compound & space group & functional & result \\
\hline
Cs$_{2}$KFeF$_{6}$ double perovskite & - & r2SCAN, quasi-harmonic to first order, at constant pressure, with the electrons' part, if any & C$_{P}$ (r²SCAN, T = 300 K) 234 J/(mol K) \\
BaPtRuO$_{6}$ & P312 & r²SCAN & E$_{hull}$ 30 meV per atom; cohesive energy per atom 4.85 eV/atom; total density of states (TDOS) at E$_{F}$ 0.39 per eV per atom; bare electronic specific heat coefficient γ 8.28 mJ/(mol K²); density 6.47 g/cm3; ΔH$_{f}$ (incl. SOC) -1.417 eV/atom \\